crystal  symmetry  case  method  result
NaVO2F2  P2_1  antisite O on the F sublattice (O_F), site at 0.12 1.0 0.89, multiplicity 2, Wyckoff letter a  HSE  (+3/+2) CTL above the VBM 0.65 eV; (+3/+2) CTL below the CBM 3.21 eV; (+2/+1) CTL above the VBM 0.94 eV; (+2/+1) CTL below the CBM 2.92 eV; (+1/-1) CTL above the VBM 2.19 eV; (+1/-1) CTL below the CBM 1.67 eV
rubidium thallium yttrium chloride (Rb2TlYCl6)  P2_1/c  -  r2SCAN+rVV10  atomic volume 32 A^3/atom
Y5PS5  C2/m  -  r²SCAN  width of the hyperbolic region 0.00 eV; mean imaginary part of the interband dielectric function from 800 to 2500 nm 3.8
huntite-type YSc3(BO3)4  -  (11-23) surface, O termination above half a plane of B, Y, O (out of 3 O), O, O, half a plane of Sc, B, O, 2 O, half a plane of O and Sc and, on the other side, half a plane of O termination above half a plane of Sc, B, 2 O, 2 O (out of 3 O), half a plane of B, Sc, 2 O, 2 O and B  r²SCAN  mean surface excess energy per unit area 1.07 J/m2; E − E_VBM of occupied surface states 0.74 eV; empty surface state depth below E_C 0.35 eV; average tensile surface stress (τ_11 + τ_22)/2 0.9 N/m